Calculated properties

1. perovskite NaMgF3 (Pnma, no. 62), electron carriers: HSE06 + SOC highest power factor normalised by the relaxation time at room temperature 3.1 ×10¹⁰ W/(m K² s), highest power factor normalised by the relaxation time at 600 K 8.7 ×10¹⁰ W/(m K² s), highest power factor normalised by the relaxation time at 900 K 16 ×10¹⁰ W/(m K² s)
2. monoclinic BaSnV2O8 (C2/m, no. 12), electron carriers: r²SCAN + SOC highest power factor normalised by the relaxation time at room temperature 16 ×10¹⁰ W/(m K² s), highest power factor normalised by the relaxation time at 600 K 24 ×10¹⁰ W/(m K² s), highest power factor normalised by the relaxation time at 900 K 25 ×10¹⁰ W/(m K² s)